Calculated properties

Crystal, Symmetry, measured, Method, Result
Sr3P3N7, P2/c, -, HSE06, optical dielectric constant 4.10; refractive index (RI) 2.03; birefringence Δn 0.070; reflectivity below the band gap 0.115; electronic polarizability volume 21.3 Å³ per formula unit
KSmSe2, R-3m, -, HSE06, optical dielectric constant 4.96; refractive index (RI) 2.23; birefringence Δn 0.297; reflectivity below the band gap 0.145; electronic polarizability volume 16.1 Å³ per formula unit
Hf3ZrO8, I-42m, -, r2SCAN, optical dielectric constant 4.81; phonon contribution to the static permittivity 87.1; refractive index (RI) 2.19; birefringence Δn 0.115; reflectivity below the band gap 0.140; electronic polarizability volume 17.9 Å³ per formula unit
GdLu3S6, P2_1/m, -, r2SCAN and PBEsol, optical dielectric constant 7.66; phonon contribution to the static permittivity 9.36; refractive index (RI) 2.77; birefringence Δn 0.055; reflectivity below the band gap 0.220; electronic polarizability volume 36.5 Å³ per formula unit
BaZnMnTe3, Cmcm, -, r2SCAN+rVV10 and PBEsol+U, optical dielectric constant 9.02; phonon contribution to the static permittivity 9.33; refractive index (RI) 3.00; birefringence Δn 0.187; reflectivity below the band gap 0.250; electronic polarizability volume 31.2 Å³ per formula unit
NaInP2O7, P2_1/c, -, HSE06, optical dielectric constant 2.55; refractive index (RI) 1.60; birefringence Δn 0.023; reflectivity below the band gap 0.053; electronic polarizability volume 11.4 Å³ per formula unit
C2H10As2N2O4, C2/c, -, HSE06, optical dielectric constant 2.78; refractive index (RI) 1.67; birefringence Δn 0.098; reflectivity below the band gap 0.062; electronic polarizability volume 17.1 Å³ per formula unit
AsTeSe2, P1, -, r2SCAN and r2SCAN+rVV10, optical dielectric constant 8.11; phonon contribution to the static permittivity 1.18; refractive index (RI) 2.85; birefringence Δn 0.567; reflectivity below the band gap 0.231; electronic polarizability volume 21.4 Å³ per formula unit
Gd2Ge2O7 (gadolinium pyrogermanate), C2/m, Gd2Ge2O7 (phase not stated): refractive index = 1.922, r2SCAN and HSE06, optical dielectric constant 3.21; phonon contribution to the static permittivity 10.6; refractive index (RI) 1.79; birefringence Δn 0.053; reflectivity below the band gap 0.080; electronic polarizability volume 16.2 Å³ per formula unit
In3AlAs4, P-43m, -, r2SCAN and r2SCAN+rVV10, optical dielectric constant 11.0; phonon contribution to the static permittivity 2.64; refractive index (RI) 3.31; birefringence Δn 0.000; reflectivity below the band gap 0.287; electronic polarizability volume 39.1 Å³ per formula unit
RbAl(SO4)2 (rubidium aluminum sulfate), P-3m1, -, HSE06, optical dielectric constant 2.23; refractive index (RI) 1.49; birefringence Δn 0.007; reflectivity below the band gap 0.039; electronic polarizability volume 12.0 Å³ per formula unit
Ca2SnO4 (calcium orthostannate), Pbam, -, PBE0, optical dielectric constant 3.47; frequency of the softest optical mode at the Brillouin-zone center 107 1/cm; max. Gamma-point phonon frequency (incl. LO/TO splitting) 665 1/cm